Computed values

compound	symmetry	system	expt.	functional	remark	result
AgCu₂	I4/mmm, #139	neutral Ag vacancy, supercell of 27 atoms	-	r2SCAN	-	average outward breathing displacement of the defect's nearest neighbours -0.045 Å; maximum host-atom displacement 0.112 Å
NaSr₃TaO₆	R3̄c, #167	-	-	HSE06	-	computed E_gap 5.47 eV
Bi₆HfO₈(PO₄)₂	C2, #5	Pb incorporated on the Bi sublattice, Wyckoff position 4c at (0.01, 0, 0.35)	-	r²SCAN with HSE06 band edges	-	number of unpaired electrons in the +1 charge state 0.00; number of unpaired electrons in the 0 charge state 1; number of unpaired electrons in the -1 charge state 0.00
SrPdAgSb2	P4/nmm	-	-	r2SCAN	-	average Bader volume per Sr atom 20.2 Å3; average Bader volume per Pd atom 22.9 Å3; average Bader volume per Ag atom 22.7 Å3; average Bader volume per Sb atom 28.7 Å3
SrIrZn₃	C2/m, #12	-	-	r2SCAN	-	real part of the dielectric function at 633 nm -2.3; imaginary relative permittivity (2nk) at 633 nm 16
SrLa₂SnC	P4/mmm, #123	-	-	r2SCAN	-	nearest-neighbour La–C distance 2.60 Å; nearest-neighbour Sr–C distance 2.67 Å; nearest-neighbour Sr–Sn distance 3.68 Å
MgPu₂Cl₆	C2/m, #12	-	-	r²SCAN+rVV10	-	average Bader volume per Mg atom 5.6 Å3; average Bader volume per Pu atom 22.9 Å3; average Bader volume per Cl atom 30.5 Å3
film of CrGeTe₃ (0001) on Ge₄As₂Te₇ (0001)	-	-	-	r²SCAN+rVV10	-	work of separation per unit area 0.327 J m⁻²; minimum interfacial distance 3.89 Å; interface dipole Δ 0.311 eV
La₃Ni	Pnma, #62	-	-	r2SCAN	-	F_vib(50 K) 11 meV atom⁻¹; F_vib(100 K) 1 meV atom⁻¹; F_vib(200 K) -36 meV atom⁻¹; F_vib(298 K) -86 meV atom⁻¹; F_vib(600 K) -282 meV atom⁻¹; F_vib(1000 K) -602 meV atom⁻¹
NbAsSe₅	P2₁/m, #11	-	-	r²SCAN+rVV10	-	number of electrons in occupied 4d states per Nb atom 4.0; centroid of the occupied Nb 4d PDOS (EF = 0) -3.46 eV; number of electrons in occupied 4s states per As atom 1.9; centroid of the occupied As 4s PDOS (EF = 0) -10.38 eV; number of electrons in occupied 4p states per As atom 2.7; number of electrons in occupied 4p states per Se atom 4.2
Zr3Co4Ge4	Immm	-	-	r2SCAN	the magnetic order is undecided	magnetic moment per atom 0.00 Bohr magnetons per atom
C₁₀H₈Cl₂N₈Zn	Cc, #9	-	-	HSE06	-	computed E_gap 4.49 eV
AgAsO₃	C2/m, #12	-	-	r2SCAN	-	Fröhlich polaron constant α of conduction electrons 1.22; conduction-band polaron binding energy 66 meV; m*_pol (electron) 0.36 m_e; hole Fröhlich coupling constant 3.02; E_bind of the hole polaron 177 meV; average LO phonon energy 54 meV
ordered Ge₀.₂₅Si₀.₇₅	P3m1, #156	biaxially strained by -1.2% in the (0001) plane	-	LAK	-	elastic strain energy 4.520 meV atom⁻¹; mean in-plane stress σ∥ (positive = tensile) -2.892 GPa
Ba₄Ti₁₁O₂₆	P1, #1	-	-	r2SCAN	-	formation energy relative to the convex hull 35 meV atom⁻¹; cohesive energy (E_coh) 6.61 eV atom⁻¹; ρ 4.61 g cm⁻³
LiTcO₄·3H₂O	P6₃mc, #186	holes in the valence band	-	r²SCAN+SOC	The holes are so heavy that they may hop rather than move in bands, which the calculation assumes	S (900 K, doping 1e+18 cm⁻³) 887 μV K⁻¹; S (900 K, doping 1e+19 cm⁻³) 689 μV K⁻¹; S (900 K, doping 1e+20 cm⁻³) 491 μV K⁻¹; S (900 K, doping 1e+21 cm⁻³) 292 μV K⁻¹
CuScO₂ (101̄0)/AlInN₂ (010) [wurtzite (10-10)] interface	-	-	-	r²SCAN+rVV10 with HSE06 band edges	-	valence band step from AlInN₂ to CuScO₂ 0.337 eV; conduction band step from AlInN₂ to CuScO₂ 1.47 eV
CdSc₂S₄	Fd3̄m, #227	for T = 300 K	-	r2SCAN	-	median heat-carrier MFP 110 nm; median speed of heat-carrying phonons 2.6 km s⁻¹; median relaxation time τ of the heat carriers 36 ps
Mg₂Pd₅Pt₅	C2/m, #12	-	-	r2SCAN	-	optical reflectivity R at 450 nm 63 %; optical reflectivity R at 550 nm 68 %; optical reflectivity R at 633 nm 69 %; optical reflectivity R at 650 nm 70 %
BiAsO4	I41/a	-	density = 7.64 g/cm³ (tetrarooseveltite, scheelite type, from X-ray cell)	r2SCAN	-	ρ 7.60 g cm⁻³; energy relative to competing phases -136 meV atom⁻¹; cohesive energy (E_coh) 4.14 eV atom⁻¹
CoTeSe	P3m1, #156	-	-	r²SCAN+rVV10	-	number of electrons in occupied 3d states per Co atom 7.9; centroid of the occupied Co 3d PDOS (EF = 0) -1.70 eV; number of electrons in occupied 5s states per Te atom 1.9; centroid of the occupied Te 5s PDOS (EF = 0) -11.50 eV; number of electrons in occupied 5p states per Te atom 4.1; centroid of the occupied Te 5p PDOS (EF = 0) -3.35 eV
Ba₂NpTiS₆	Fm3̄m, #225	-	-	r²SCAN+rVV10	-	magnetic moment per atom 0.30 Bohr magnetons per atom
NaCr(SO₄)₂	P3̄, #147	-	-	HSE06	-	computed E_gap 5.02 eV
Mg₂Ti₃C₂O₃	R3̄m, #166	-	-	r2SCAN	-	ρ 4.47 g cm⁻³; energy relative to competing phases 14 meV atom⁻¹; cohesive energy (E_coh) 6.29 eV atom⁻¹; total DOS at the Fermi energy 0.19 per eV per atom